{"compound": "Mo2KO2Cl7", "space_group": "C2/c", "method": "r²SCAN+U+rVV10", "n(K 3p) per atom summed over filled states": 6.0, "occupied K 3p band centre relative to the VBM [eV]": -11.46, "n(Mo 4d) per atom summed over filled states": 3.8, "occupied Mo 4d band centre relative to the VBM [eV]": -3.96, "n(O 2p) per atom summed over filled states": 4.4, "occupied O 2p band centre relative to the VBM [eV]": -4.03}
{"compound": "zinc orthotellurate", "space_group": "C2/c", "method": "r2SCAN meta-GGA", "n(O 2p) per atom summed over filled states": 5.2, "occupied O 2p band centre relative to the VBM [eV]": -2.93}